DFT results

crystal & space group & system & functional & result \\
\hline
Li$_2$CdSiO$_4$ & Pmn2$_1$ & $\mathrm{In_{Si}}$ center, 1 in 4 & N12-SX & calculated widest gap near the Fermi level 3.127 eV; calculated gap between filled and empty levels 0.820 eV; net spin moment of the cell 1 μB; largest spin moment on one atom 0.415 μB \\
In2MoO5 & C2/c & - & r²SCAN & formation energy -1.82 eV/atom \\
SrFeTi(PO$_4$)$_3$ & R3c & - & r2SCAN+U & energy above hull 4 meV/atom; density 3.34 g/cm³ \\
MgNi$_2$O$_4$ & Cmcm & - & GGA-PBEsol & density of states within about 0.4 eV of the Fermi level 0.474 states/eV per atom; spin polarisation near the Fermi level -6.74 %; largest spin moment on one atom 0.617 μB \\
PbCdNiO4 & Imma & - & r2SCAN+U & nearest neighbours (Ni–O) 2.10 Å; nearest neighbours (Pb–O) 2.14 Å; nearest neighbours (Cd–O) 2.18 Å \\
Ru$_3$Al$_2$Sn & P4/mmm & - & r²SCAN & bulk modulus 215 GPa \\
Sc$_8$Zr$_2$In & C2/m & - & r²SCAN & plasma frequency 1.71 eV; rms Fermi velocity 1.49 ×10⁵ m/s; resistivity times mean free path 27.1 ×10⁻¹⁶ Ω m²; lowest plasma frequency 1.59 eV; highest plasma frequency 1.80 eV; resistivity times mean free path along best axis 25.0 ×10⁻¹⁶ Ω m² \\
SrGd2Al2O7 & I4/mmm & - & r²SCAN & energy above hull 0.0 meV/atom; cohesive energy 6.58 eV/atom; density 6.96 g/cm³ \\
MgVF$_4$ & Cmmm & at 600 K & r2SCAN+U & frequency below which heat is carried (50%) 124 cm-1; frequency below which heat is carried (90%) 281 cm-1 \\
PbGeTe$_4$ & I422 & +0.5% biaxial strain in the (001) plane & r²SCAN & lattice constant a 6.953 Å; lattice constant c 7.817 Å; density 6.945 g/cm³; mean distance to the nearest neighbour 2.961 Å; shortest distance from Te to its first shell of neighbours 2.783 Å; longest distance from Te to its first shell of neighbours 2.783 Å \\
Hf$_3$CuAu$_2$Zn$_3$ & P$\bar{6}$2m & - & r²SCAN & states at Fermi level with spin-orbit coupling 0.25 per eV per atom \\
Ta2Se & P4/nmm & -3% biaxial strain in the (001) plane & HSE06+D3(BJ) & density of states within about 0.2 eV of the Fermi level 0.407 states/eV per atom; energy relative to the unstrained cell 45.40 meV/atom; mean in-plane stress, positive in tension -14.87 GPa \\
La$_8$GeSe$_3$S$_4$ & R$\bar{3}$m & - & r2SCAN+rVV10 & mean Bader basin volume (La) 23.1 Å³; mean Bader basin volume (Ge) 34.8 Å³; mean Bader basin volume (Se) 32.6 Å³; mean Bader basin volume (S) 28.7 Å³ \\
HfVCAs & P$\bar{3}$m1 & - & r²SCAN & plasma frequency 3.26 eV; rms Fermi velocity 4.87 ×10⁵ m/s; resistivity times mean free path 23.5 ×10⁻¹⁶ Ω m²; lowest plasma frequency 3.25 eV; highest plasma frequency 3.26 eV; resistivity times mean free path along best axis 23.2 ×10⁻¹⁶ Ω m² \\
ordered CdSe$_{0.2}$Te$_{0.8}$ & Imm2 & - & PET-OMat-S (machine-learned potential) & lowest optical phonon at the zone centre (negative if imaginary) 29.71 cm⁻¹; mean lattice thermal conductivity at 300 K 3.880 W/(m K); mean lattice thermal conductivity at 300 K with a single isotope of each element 3.917 W/(m K) \\
Ta$_3$WNi$_2$N & P4mm & - & r²SCAN & bulk modulus 264 GPa \\